Calculated properties

crystal; symmetry; functional; result
tetragonal Zr4NiCu3 intermetallic; P4/mmm; PET-OMat-S (machine-learned potential); cell volume (8 atoms) 137.2 Å³
tetragonal ordered YHf0.5Ti1.5Rh3; I4mm; PBEsol; "cell volume V 395.9 Å³; number of atoms in the cell 24"
orthorhombic vanadium iridium boride V2IrB; Cmcm; PBEsol; unit-cell volume (16 atoms) 180.6 Å³
tetragonal niobium oxide phosphate; P4/nmm; MACE-MPA-0 (machine-learned potential); "cell volume 179.4 Å³; number of formula units Z 2"
monoclinic MgPb4Te2S2Se; C2/m; PET-OMAD-S (machine-learned potential); "cell volume 550.8 Å³; number of atoms in the cell 20"
δ-Al3Ni2; -; r²SCAN; "unit cell volume 67.58 Å³; number of formula units Z 1"
monoclinic titanium chromium sulfide Ti3Cr3S; Cm; PET-OMat-S (machine-learned potential); "volume of the conventional unit cell 196.7 Å³; number of atoms in the cell 14; volume per atom 14.05 Å³"
cubic CaLaAuCu intermetallic; F-43m; optB86b-vdW; "cell volume V 381.2 Å³; number of formula units Z 4"